Calculations on Co2PtAl4 (C2/m) with SevenNet-l3i5 (machine-learned potential) yield a cell volume V of 192.2 Å³ and a number of formula units Z of 2.
With LAK, we obtain for SrW2Si2C (P4/mmm) a volume of the unit cell (6 atoms) of 100.8 Å³ and a volume per atom of 16.81 Å³.
Calculations on ScAu2Zn2Ga (P-3m1) with SevenNet-l3i5 (machine-learned potential) yield a volume of the unit cell of 104.6 Å³ and a number of formula units Z of 1.
With hybrid DFT (HSE06), we obtain for TaW2B6 (R-3m) a unit cell volume (hexagonal axes, Z = 3) of 238.7 Å³.
With DFT (r2SCAN), we obtain for VPd2Ag (Cmmm) a unit cell volume of 120.2 Å³, a number of formula units Z of 2 and a volume per atom of 15.03 Å³.
Calculations on D019 Fe3Ga (P6_3/mmc) with DFT (r2SCAN) yield a unit cell volume (8 atoms) of 97.60 Å³.
Calculations on Cu2Au4O3 (Pm) with DFT (r2SCAN) yield a volume of the conventional unit cell of 241.4 Å³, a number of atoms in the cell of 18 and a volume per atom of 13.41 Å³.
Calculations on LaBiO3 (C2/m) with r2SCAN+U yield a volume of the conventional unit cell (20 atoms) of 363.8 Å³.
Calculations on In (Pm-3m) with DFT (PBEsol) yield a unit-cell volume of 27.33 Å³, a number of atoms in the cell of 1 and a volume per atom of 27.33 Å³.
Calculations on HfTaSe3Te (P3m1) with vdW-DF2 yield a unit cell volume of 169.7 Å³ and a number of atoms in the cell of 6.
With DFT (r2SCAN), we obtain for SrCu2O2 (Immm) a cell volume (20 atoms) of 398.0 Å³.
With DFT (PBEsol), we obtain for GeSnTe2 (P4/mmm) a unit cell volume of 114.1 Å³, a number of atoms in the cell of 4 and a volume per atom of 28.52 Å³.